DFT results

LaS(100) (Fm-3m)/TiN(100) (Fm-3m) junction, fit 2 / r2SCAN+rVV10 / work of separation per unit area 1.02 J/m² / closest atomic contact across the interface 2.52 Å / contact potential difference Φ(LaS) − Φ(TiN) -0.848 eV
YScNi<sub>4</sub>Ga<sub>2</sub> (P-6m2) / PBEsol / atomic volume 14.9 Å³/atom
Sr<sub>2</sub>AlGeAs (P2<sub>1</sub>/m) / r2SCAN+rVV10 / E above hull 81 meV/atom / cohesive energy per atom 3.80 eV atom⁻¹ / crystal density 3.96 g/cm3
Sc6SnGeO4 (C2/m) / SevenNet-l3i5 (machine-learned potential) / atomic volume 15.2 Å³/atom
YPtGa<sub>5</sub> (P4/mmm) / r2SCAN / elastic modulus c<sub>11</sub> 173 GPa / elastic modulus c<sub>12</sub> 37.6 GPa / elastic modulus c<sub>13</sub> 62.9 GPa / elastic modulus c<sub>33</sub> 166 GPa / elastic modulus c<sub>44</sub> 35.1 GPa / elastic modulus c<sub>66</sub> 35.3 GPa
AuSbTe (C2/c) / r2SCAN+rVV10 / square root of the a-axis mean-square displacement of Au at 298 K 0.110 Å / rms displacement of Au along the b axis at 298 K 0.119 Å / u<sub>rms</sub> of Au along c at 298 K 0.102 Å / square root of the a-axis mean-square displacement of Sb at 298 K 0.109 Å / rms displacement of Sb along the b axis at 298 K 0.108 Å / u<sub>rms</sub> of Sb along c at 298 K 0.103 Å
Ra<sub>3</sub>MgTa<sub>2</sub>O<sub>9</sub> (P-3m1) / r2SCAN / first-neighbor distance r(Ta–O) 1.93 Å / first-neighbor distance r(Mg–O) 2.18 Å / first-neighbor distance r(Ra–O) 2.92 Å
WMoO6 (Amm2), holes / r2SCAN+SOC / (S²σ/τ)_max at T = 300 K 32 ×10¹⁰ W/(m K² s) / (S²σ/τ)_max at T = 600 K 62 ×10¹⁰ W/(m K² s) / (S²σ/τ)_max at T = 900 K 83 ×10¹⁰ W/(m K² s)
TaFe<sub>4</sub>Ni (F-43m) / r2SCAN / real dielectric function ε<sub>1</sub>(633 nm) -1.5 / imaginary part of the relative permittivity at 633 nm 29
SrPd6Cu6 (Immm) / r2SCAN / optical reflectivity R at 450 nm 51 % / optical reflectivity R at 550 nm 54 % / optical reflectivity R at 633 nm 59 % / optical reflectivity R at 650 nm 59 %
PdS<sub>2</sub>/MoSe<sub>2</sub> heterobilayer / HSE06 with r2SCAN's spin-orbit shift / calculated band gap of MoSe<sub>2</sub> 1.795 eV / calculated band gap of PdS<sub>2</sub> 2.214 eV
Na<sub>2</sub>PtH<sub>2</sub>F<sub>8</sub> (C2/m) / r2SCAN / b-axis hole mass m<sub>h</sub>,b 29 m0 / hole effective mass at 17° from the normal to the ab plane 47 m0